crystal, method, remark, effective work function of the metal on the dielectric [eV]
CoPd on amorphous Al2O3, r2SCAN meta-GGA, a learned potential made the glass; this method failed a lab check: effective work function on HfO₂, 4.820
a-Al2O3 with a crystalline Y metal gate, r2SCAN meta-GGA, a learned potential made the glass; this method failed its lab check, 3.327
a-HfSiO4 with an AuIr metal gate, r2SCAN meta-GGA, a learned potential made the glass; this method failed a lab check: effective work function on HfO₂, 5.03
crystalline TiN on amorphous HfO2 with 2 O/nm² between them, r2SCAN meta-GGA, a learned potential made the glass; this method failed its lab check, 4.366
a-Al2O3 with a MgSr metal gate, r2SCAN meta-GGA, a learned potential made the glass; this method failed a lab check: effective work function on HfO₂, 3.27
"a-Al2O3 with a crystalline Ti3WN4 metal gate, with 2 O/nm² at the interface", r2SCAN meta-GGA, a learned potential made the glass; this method failed its lab check, 4.048
InZn on amorphous Al2O3, r2SCAN meta-GGA, a learned potential made the glass; this method failed a lab check: effective work function on HfO₂, 3.800
a-ZrO2 with a Pt3Ir metal gate, r2SCAN meta-GGA, a learned potential made the glass; this method failed a lab check: effective work function on HfO₂, 5.05